| formula | symmetry | method | result |
|---|---|---|---|
| I-copper tungsten selenide | - | HSE06+D3 | unit cell volume (14 atoms) 311.8 Å³; volume per atom 22.27 Å³ |
| barium zinc oxide | Pna21, No. 33 | SevenNet-l3i5 (machine-learned potential) | unit cell volume 286.4 Å³; number of atoms in the cell 16; volume per atom 17.90 Å³ |
| Hf3TiO8 | Cmmm, No. 65 | PET-OMat-S (machine-learned potential) | unit cell volume 252.8 Å³; number of formula units Z 2; volume per atom 10.53 Å³ |
| Sr3BiN | P63/mmc, No. 194 | r2SCAN | volume of the conventional unit cell 296.6 Å³; number of formula units Z 2; volume per atom 29.66 Å³ |